DFT results

B4PoO8 (C2/c) was studied in DFT (r2SCAN), where its energy above the hull (EAH) equals 0.0 meV atom⁻¹, its cohesive energy Ec equals 6.05 eV per atom, its ρ equals 5.61 g cm⁻³ and its formation energy with SOC equals -2.181 eV per atom.
Within r2SCAN+rVV10, BiAlTe3 (P21/m) is found to have an energy above the hull (EAH) of 99 meV atom⁻¹, a cohesive energy Ec of 3.06 eV per atom, a ρ of 5.61 g cm⁻³ and a formation energy with SOC of -0.253 eV per atom.
n = 2 Ruddlesden–Popper Sr3Ti2O7 was studied in DFT (r2SCAN), where its energy above the hull (EAH) equals 0.0 meV atom⁻¹, its cohesive energy Ec equals 6.28 eV per atom and its ρ equals 5.05 g cm⁻³.
Within r2SCAN+rVV10, C13H15N3O8 (P-1) is found to have an energy above the hull (EAH) of 184 meV atom⁻¹, a cohesive energy Ec of 4.92 eV per atom and a ρ of 1.64 g cm⁻³.
ScTaPd2Sn2 (Pmn21) was studied in DFT (r2SCAN), where its energy above the hull (EAH) equals 9 meV atom⁻¹, its cohesive energy Ec equals 5.06 eV per atom, its ρ equals 9.10 g cm⁻³ and its formation energy with SOC equals -0.612 eV per atom.
Within r2SCAN+rVV10, Cs3NbTe2S2 (Fmm2) is found to have an energy above the hull (EAH) of 47 meV atom⁻¹, a cohesive energy Ec of 3.78 eV per atom, a ρ of 3.98 g cm⁻³ and a formation energy with SOC of -1.247 eV per atom.
coronene (C24H12) was studied in r2SCAN+rVV10, where its energy above the hull (EAH) equals 115 meV atom⁻¹, its cohesive energy Ec equals 5.91 eV per atom and its ρ equals 1.47 g cm⁻³.
Within DFT (r2SCAN), samarium calcium oxoborate (Ca4SmO(BO3)3) (Cm) (remark: 4f levels left out) is found to have an energy above the hull (EAH) of 0.0 meV atom⁻¹ and a ρ of 3.69 g cm⁻³.
C10H14N2O6 (C2) was studied in r2SCAN+rVV10, where its energy above the hull (EAH) equals 217 meV atom⁻¹, its cohesive energy Ec equals 4.70 eV per atom and its ρ equals 1.62 g cm⁻³.
Within r2SCAN+U, KPu2I6 (P-31m) is found to have an energy above the hull (EAH) of 0.0 meV atom⁻¹ and a ρ of 4.90 g cm⁻³.
Within r2SCAN+rVV10, C4H6O2S2 (P-1) is found to have an energy above the hull (EAH) of 133 meV atom⁻¹, a cohesive energy Ec of 4.42 eV per atom and a ρ of 1.72 g cm⁻³.
Within r2SCAN+U, Ca4MgNi3Si8O24 (C2) is found to have an energy above the hull (EAH) of 0.0 meV atom⁻¹ and a ρ of 3.68 g cm⁻³.